Computed values

r²SCAN run on GdTi4Fe5 intermetallic [P4/mmm] finished: volume of the unit cell = 150.0 Å³, number of atoms in the cell = 10, volume per atom = 15.00 Å³